When ThPtCd (P-62m) is calculated with r2SCAN meta-GGA, the total spin moment is 0.00 μB per formula unit. When orthorhombic Mg7Cd2O9 (No. 71) is calculated with r2SCAN meta-GGA, the net magnetic moment is 0.00 μB per formula unit. We ran r2SCAN+rVV10 on cubic Mg8O (No. 216) and found that its net magnetic moment is 0.00 μB/formula unit. We ran r2SCAN meta-GGA on trigonal RbKCu4Si2 (No. 156) and found that its magnetic moment per formula unit is 0.00 μB. When tetragonal ZnGaAlS4 (No. 82) is calculated with r2SCAN meta-GGA, the magnetic moment is 0.00 μB/formula unit. When orthorhombic BaAl2(CN2)4 (No. 18) is calculated with r2SCAN meta-GGA, the total spin moment is 0.00 μB/formula unit. When KAlO2 (Ima2) is calculated with r2SCAN meta-GGA, the magnetic moment per formula unit is 0.00 μB. When monoclinic Tl2Cu2PuS4 (No. 12) is calculated with r2SCAN meta-GGA, the total magnetic moment is 0.00 μB per formula unit. We ran r2SCAN meta-GGA on CsPbBi (C2221) and found that its net moment is 0.00 μB/formula unit. When cubic PtPdNi4 (No. 216) is calculated with r2SCAN+rVV10, the total magnetic moment is 3.39 μB/formula unit. We ran OFR2 on trigonal Ce2O3 (No. 164) (remark: other calculations of this phase find no net moment) and found that its magnetic moment is 2.0 μB/formula unit. We ran r2SCAN meta-GGA on tetragonal CoNiBe2 (No. 123) and found that its total magnetic moment is 0.00 μB/formula unit. We ran r2SCAN+rVV10 on tetragonal BaSnAs2 (No. 140) and found that its total magnetic moment is 0.00 μB/formula unit. We ran HSE06 hybrid DFT on tetragonal Rb2MnF5 (No. 123) (remark: not the ground state) and found that its magnetic moment per formula unit is 4.0 μB. When CrAu8 (I4/mmm) is calculated with DFT (PBEsol), the total spin moment per formula unit is 4.28 μB. We ran r2SCAN meta-GGA on Be3N2 (Ia-3) and found that its net moment m per formula unit is 0.00 Bohr magnetons. When trigonal Re2S3Te (No. 156) is calculated with LDA (VWN), the magnetic moment per formula unit is 0.25 μB. When Cr2SiO4 (Fddd) is calculated with optB88-vdW (remark: in its own antiferromagnetic order), the magnetic moment is 0.00 μB per formula unit. We ran r2SCAN meta-GGA on orthorhombic Sr3La4Ge13 (No. 63) and found that its net moment m per formula unit is 0.00 Bohr magnetons. We ran PBE+U on tetragonal Li3Ni4O4F3 (No. 139) and found that its magnetic moment is 0.00 μB per formula unit. We ran DFT (PBEsol) on NdTeF (P4/nmm) (remark: other calculations of this phase find no net moment) and found that its magnetic moment is 3.06 μB per formula unit. When tetragonal Sc2CrAu9 (No. 123) is calculated with DFT (PBEsol) (remark: another spin order may be lower), the magnetic moment is 4.57 μB/formula unit. We ran r2SCAN meta-GGA on hexagonal Sr5Mg3 (No. 193) and found that its net magnetic moment is 0.00 μB/formula unit. When delta-Mn2GeO4 is calculated with r2SCAN meta-GGA (remark: not the ground state), the total spin moment is 10.00 μB/formula unit. We ran r2SCAN meta-GGA on U2RuIr5 (P4/mmm) and found that its net moment m per formula unit is 0.00 Bohr magnetons. We ran HSE06+D3 on monoclinic Na2PdCl6 (No. 14) and found that its net moment per formula unit is 0.00 μB. When tetragonal Gd2CoAl4Sn2 (No. 139) is calculated with DFT (PBEsol) (remark: other calculations of this phase find no net moment), the net moment per formula unit is 14.03 μB. We ran r2SCAN meta-GGA on orthorhombic Ba4GaIr2O10 (No. 36) and found that its magnetic moment is 0.00 μB per formula unit. We ran r2SCAN+rVV10 on triclinic Cs4ZrTe4 (No. 2) and found that its M_tot is 0.00 μB per formula unit. We ran r2SCAN meta-GGA on trigonal TiW3C2N2 (No. 156) (remark: another spin order may be lower) and found that its total spin moment is 0.79 μB per formula unit. When tetragonal Ti4VGe3 (No. 140) is calculated with r2SCAN meta-GGA, the net magnetic moment is 0.00 μB/formula unit. We ran r2SCAN+rVV10 on monoclinic FeAsO4 (P21/c) (remark: not the ground state) and found that its net moment m per formula unit is 5.00 Bohr magnetons.